Simulation summary

[r2SCAN meta-GGA] L12 LaPd3: unit cell volume = 74.20 Å³, number of formula units Z = 1
[DFT (PBEsol)] CaSnSeO6 in P312: unit cell volume (Z = 1) = 113.9 Å³, volume per atom = 12.66 Å³